Simulation summary

Compound & Symmetry & Theory & Result \\
\hline
cubic InAgLi2 & No. 216 & DFT-PBE & conventional cell volume (16 atoms) 287.1 Å³ \\
Cs2AuPBr6 & P4/mmm & r2SCAN+D3(BJ) & unit cell volume (10 atoms) 311.7 Å³ \\
hexagonal Ga2N & No. 186 & DFT-PBEsol & volume of the unit cell (6 atoms) 74.26 Å³ \\
HfPt6Si6 & P6/mmm & PET-OMat-S (machine-learned potential) & volume of the unit cell 204.7 Å³; number of atoms in the cell 13 \\